formula, space group, functional, remark, result
NdAlSi2, P-3m1, MACE-MPA-0 (machine-learned potential), -, unit cell volume (8 atoms) 165.8 Å³
Cs4AsF3, Cmcm, r2SCAN+rVV10, -, unit cell volume (32 atoms) 934.4 Å³
Chevrel-phase GdMo₆Se₈, -, DFT-r2SCAN, -, unit cell volume (hexagonal axes) 932.4 Å³; number of formula units Z 3
LuTe, P63/mmc, DFT-PBEsol, -, unit cell volume 105.4 Å³; number of atoms in the cell 4
HgZn₂Te₃, "I4̄m2, No. 119", Stillinger-Weber (force field), -, unit cell volume 360.8 Å³; number of atoms in the cell 12; volume per atom 30.06 Å³
ZnGa₆GeP₈, "P4̄2m, No. 111", DFT-r2SCAN, -, unit cell volume (16 atoms) 322.6 Å³
Ba₂CuTe₃, "P6̄, No. 174", DFT-PBEsol, -, unit cell volume 282.5 Å³; number of formula units Z 1
Na2SrCoO4, I-4, DFT-PBEsol, -, unit cell volume (16 atoms) 209.4 Å³
Mg₂Cd₂SeS₃, "P1, No. 1", WC, -, unit cell volume 187.2 Å³; number of formula units Z 1
Fe₃Pt, "P6₃/mmc, No. 194", MEAM (force field), -, unit cell volume (16 atoms) 201.4 Å³
Os2Ir3, R-3m, revTPSS, -, unit cell volume (hexagonal axes) 209.6 Å³; number of atoms in the cell 15; volume per atom 13.97 Å³
Sr3CaNb2O9, P-3c1, DFT-r2SCAN, -, unit cell volume 415.2 Å³; number of atoms in the cell 30
C₁₈H₁₀Cl₂O₂Se₂, "P2₁/c, No. 14", r2SCAN+D4, -, unit cell volume 779.2 Å³; number of atoms in the cell 68; volume per atom 11.46 Å³
TiMn₃RuP₄, "C2/m, No. 12", r2SCAN+rVV10, -, unit cell volume (36 atoms) 483.8 Å³
Zr2Si4C5, R-3m, rVV10, -, unit cell volume (hexagonal axes) 401.6 Å³; number of atoms in the cell 33
rutile NiF2, P42/mnm, MACE-MPA-0 (machine-learned potential), -, unit cell volume 68.01 Å³; number of atoms in the cell 6
GeSi₂C₃, "Cm, No. 8", PET-OMat-S (machine-learned potential), -, unit cell volume 318.1 Å³; number of atoms in the cell 24; volume per atom 13.26 Å³
PdAgZn₂, "Fm3̄m, No. 225", DFT-r2SCAN, -, unit cell volume 234.4 Å³; number of atoms in the cell 16
Ca2Mg2SiGe, Pmn21, DFT-HSE06, -, unit cell volume 276.6 Å³; number of formula units Z 2
Cu₂InGaO₄, "P3̄m1, No. 164", DFT-PBEsol, -, unit cell volume 97.69 Å³; number of atoms in the cell 8
CaZn₃S₄, "P3m1, No. 156", DFT-PBEsol, -, unit cell volume 172.3 Å³; number of atoms in the cell 8; volume per atom 21.53 Å³
BaIrNiAu, "R3m, No. 160", DFT-HSE06, -, unit cell volume (hexagonal axes) 276.4 Å³; number of atoms in the cell 12
LuBiSi₂O₇, "C2, No. 5", MACE-MPA-0 (machine-learned potential), -, unit cell volume 295.2 Å³; number of formula units Z 2
Sr₂GaVN₄, "P4mm, No. 99", PET-OMat-S (machine-learned potential), -, unit cell volume 114.6 Å³; number of atoms in the cell 8
La₄V₃SiO₁₆, "P1, No. 1", r2SCAN+U, -, unit cell volume (24 atoms) 331.7 Å³
CaYCu₄Si₄, "P4/mmm, No. 123", DFT-PBEsol, -, unit cell volume (Z = 1) 154.6 Å³
USb, Pm-3m, DFT-HSE06, -, unit cell volume 53.07 Å³; number of atoms in the cell 2
Al₅PAs₃Sb, "Imm2, No. 44", DFT-r2SCAN, -, unit cell volume (20 atoms) 471.8 Å³; volume per atom 23.59 Å³
hcp Cd, "P6₃/mmc, No. 194", WC, "doubtful: the k-mesh, or the interpolation on it, may be too coarse", unit cell volume 41.94 Å³; number of atoms in the cell 2
Y₄SnN₃, "P6₃/mmc, No. 194", DFT-r2SCAN, -, unit cell volume 282.4 Å³; number of atoms in the cell 16
NaInP₂S₆, "Fdd2, No. 43", r2SCAN+rVV10, -, unit cell volume 1971 Å³; number of atoms in the cell 80
ReTe₂, "F4̄3m, No. 216", r2SCAN+rVV10, -, unit cell volume (48 atoms) 1185 Å³